Simulation summary

According to PBE, AlBi₂FeO₆ (R3, No. 146) has a unit cell volume (hexagonal axes, Z = 3) of 368.1 Å³ and a volume per atom of 12.27 Å³.
At the PET-OMat-S (machine-learned potential) level, Ca₃NiPd (P2₁/m, No. 11) shows a unit cell volume of 253.2 Å³ and a number of atoms in the cell of 10.
At the r²SCAN level, Si₃Th₅ (P6₃/mcm, No. 193) shows a unit cell volume (16 atoms) of 434.1 Å³ and a volume per atom of 27.13 Å³.
According to r²SCAN, Mg2Hg (Pnma) has a unit-cell volume of 250.8 Å³ and a number of formula units Z of 4.
At the EAM (force field) level, CoAg3 (P-6m2) shows a unit cell volume of 62.68 Å³ and a number of atoms in the cell of 4.
According to PBEsol, Ba3Si4 (Immm) has a unit cell volume (14 atoms) of 383.7 Å³.
According to SG4, Ga₅N₄P (I4̄m2, No. 119) has a unit cell volume (20 atoms) of 255.6 Å³ and a volume per atom of 12.78 Å³.
According to r²SCAN, ThTc2O6 (Pnma) has a unit cell volume (36 atoms) of 447.8 Å³.
According to PBEsol, Au₃Rh₄Y₆Zn₃ (Amm2, No. 38) has a volume of the conventional unit cell of 636.1 Å³, a number of formula units Z of 2 and a volume per atom of 19.88 Å³.
According to r²SCAN, RuCuZnAl (Pmmm) has a unit cell volume (Z = 1) of 51.76 Å³ and a volume per atom of 12.94 Å³.
According to MEAM (force field), MnFe2Ni2 (C2/m) has a volume of the unit cell of 116.1 Å³ and a number of formula units Z of 2.
At the PET-OMAD-S (machine-learned potential) level, MgTl2SiSe4 (I-42m) shows a unit cell volume (16 atoms) of 410.2 Å³.
According to PBEsol, AgIn₂LiSe₄ (I4̄, No. 82) has a unit cell volume of 424.6 Å³, a number of formula units Z of 2 and a volume per atom of 26.54 Å³.
At the r²SCAN level, FeNiTi₆ (I4/mmm, No. 139) shows a volume of the unit cell of 242.1 Å³ and a number of atoms in the cell of 16.
At the r²SCAN level, Ni₂PdPt₂ (C2/m, No. 12) shows a volume of the unit cell of 135.8 Å³ and a number of formula units Z of 2.
At the r²SCAN level, B₄Ir₄Pr (P4₂/n, No. 86) shows a conventional cell volume (Z = 2) of 234.2 Å³.